Q: What does r2SCAN give for SnSc$_{6}$Se$_{3}$ [No. 11]?
A: The states at the Fermi level is 0.70 per eV per atom.

Q: What does r2SCAN give for Au$_{2}$Mg$_{3}$ [No. 164]?
A: The states at the Fermi level is 0.40 per eV per atom.

Task: estimate the r2SCAN result for PtNi$_{2}$Hf$_{2}$ [No. 127].
Answer: states at the Fermi level 0.72 per eV per atom

Task: estimate the r2SCAN result for Pd$_{5}$NbP [No. 123].
Answer: states at the Fermi level 0.68 per eV per atom

Task: estimate the r2SCAN result for L12 Pt$_{3}$Co.
Answer: states at the Fermi level 0.79 per eV per atom

Task: estimate the r2SCAN result for CoV$_{12}$Ge$_{3}$ [No. 47].
Answer: states at the Fermi level 1.04 per eV per atom

Q: What does r2SCAN give for SnInAg [No. 1]?
A: The states at the Fermi level is 0.33 per eV per atom.

Task: estimate the r2SCAN result for Au$_{2}$YBaGe$_{2}$ [No. 164].
Answer: states at the Fermi level 0.61 per eV per atom

Q: What does r2SCAN give for IrPdGa2 [P4/mmm]?
A: The states at the Fermi level is 0.26 per eV per atom.

Task: estimate the r2SCAN result for In$_{11}$Mg$_{18}$ [No. 8].
Answer: states at the Fermi level 0.35 per eV per atom

Task: estimate the r²SCAN+rVV10 result for BaRhIrSb2 [I-4m2].
Answer: states at the Fermi level 0.52 per eV per atom

Task: estimate the r2SCAN result for SnZnPt [No. 216].
Answer: states at the Fermi level 0.36 per eV per atom